Calculated properties

Task: estimate the r²SCAN+rVV10 result for the rhombohedral perovskite-type LaAlO₃(112̄0)/Co(0001) interface.
Answer: equilibrium interfacial distance d_0 1.64 angstrom

Task: estimate the HSE06 result for Cl₄CoCs₂ [Pnma, orthorhombic].
Answer: calculated E_gap 4.69 eV

Q: What does r²SCAN+rVV10 with HSE06 band edges give for Lu₂WO₆(100) (P2/c)/BeSe(110) (F4̄3m)?
A: The E_v(film) - E_v(substrate) is -3.21 eV and the E_c(film) - E_c(substrate) is -1.80 eV.

Task: estimate the PBEsol result for Al₂V₂Zr [P4/mbm, tetragonal].
Answer: cell volume per atom 15.8 Å³/atom

Q: What does r²SCAN give for the Al₇Cu₂₄Te(111) surface [Pm3̄m, cubic]?
A: The E_surf is 1.26 J m-2.

Task: estimate the r²SCAN+rVV10 result for AuMgRbS₂ [Cmme, orthorhombic].
Answer: electron DOS effective mass 0.45 mₑ, effective density of states at the conduction band edge at 300 K 7.6e+18 per cm³, ΔE to next CB 0.57 eV, hole effective mass 0.57 mₑ, hole DOS effective mass 2.1 mₑ and effective valence band density of states (300 K) 7.5e+19 per cm³

Task: estimate the r²SCAN+U result for Ba₂F₆Mn [I4/mmm, tetragonal].
Answer: antiferromagnetic transition temperature 41 K, mean-field estimate of the ordering temperature 102 K, asymptotic Curie temperature -105 K, spin wave (SW) bandwidth W_SW 10 meV and maximum magnon velocity 4.7 km/s

Q: What does r²SCAN give for the GaLaZn(101̄0) surface [P6₃/mmc, hexagonal] (terminated by half a layer of La over ZnGa)?
A: The E_surf is 1.27 J m-2.

Task: estimate the r²SCAN result for stannite-type Cu₂S₄SnZn.
Answer: magnitude of the Zn quadrupole coupling constant 0.967 MHz, highest pure quadrupole resonance frequency of zinc 0.290 MHz, main component V_zz of the EFG tensor at Sn 1.45 ×10²¹ V/m², electric field gradient asymmetry η at the tin nucleus 0.00, main component V_zz of the EFG tensor at S 10.7 ×10²¹ V/m² and electric field gradient asymmetry η at the sulfur nucleus 0.39

Q: What does r²SCAN+rVV10 give for BaSe₄SiSr [P2₁/m, monoclinic]?
A: The elastic stiffness constant C44 is 17.0 GPa, the elastic stiffness constant C55 is 21.4 GPa, the elastic stiffness constant C66 is 12.1 GPa, the elastic stiffness constant C15 is -14.2 GPa, the elastic stiffness constant C25 is 0.0 GPa and the elastic stiffness constant C35 is -2.7 GPa.

Task: estimate the r²SCAN+rVV10 result for PbSe(111) (Fm3̄m) with an Au(111) (Fm3̄m) overlayer.
Answer: shortest distance across the interface 2.86 angstrom and interface dipole 1.07 eV

Q: What does r²SCAN give for Ga₃Ir₂Ti₃ [P6̄2m, hexagonal]?
A: The (ρλ)_max (worst transport axis) is 51.9 ×10⁻¹⁶ Ω m².

Q: What does r²SCAN+rVV10 give for a neutral missing Cu atom in CuTaTe₄Tl₂ [C2/c, monoclinic] (Cu-rich)?
A: The E_f is 0.96 eV.

Q: What does r²SCAN give for Li2CaSiSe4 [I-42m]?
A: The m_h (∥ ab) is 0.51 mₑ and the c-axis hole mass m_h,c is 1.2 mₑ.

Q: What does HSE06 give for vacancy-mediated Cd diffusion on the Zn sublattice in TeZn (doubly negative)?
A: The ΔE_m for 3D migration is 1.38 eV and the maximum E_saddle among steps that move the dopant is 0.98 eV.

Task: estimate the rev-vdW-DF2 result for PdHF6 [C2/m] (-1.5% biaxial strain in the (001) plane).
Answer: cell volume per atom 11.7 Å³/atom